DFT results

HSE06 hybrid DFT run on rhombohedral SnGe3 (R-3m) finished: unit cell volume (hexagonal axes, 24 atoms) = 621.2 Å³